Simulation summary

Calculations on positive charge carriers (holes) in Nb2PdS6 (space group C2/m, monoclinic) with r2SCAN + SOC (remark: The undoped crystal's own electrons and holes change the coefficient by 10 μV/K or more up to 10²⁰ per cm³ at 300 K, up to 10²⁰ at 600 K and up to 10²¹ at 900 K, and the second set's often at heavier doping and lower temperature too. Those values, of which some even have their sign reversed, hang on the overlap, and on giving electrons and holes the same relaxation time. r2SCAN can close a real gap. HSE06 gives these bands a gap of 0.01 eV) yield a maximum S²σ/τ at 300 K of 0.77 ×10¹⁰ W/(m K² s), a maximum S²σ/τ at 600 K of 0.62 ×10¹⁰ W/(m K² s) and a maximum S²σ/τ at 900 K of 0.26 ×10¹⁰ W/(m K² s).